Calculated properties

We ran r2SCAN on a neutral vacancy on the Si sublattice in Ca5Si2N6 in C2/m (Wyckoff 4i, x = 0.35, y = 0, z = 0.93, silicon-rich growth) and found that its change in total magnetization is 0.0 μB.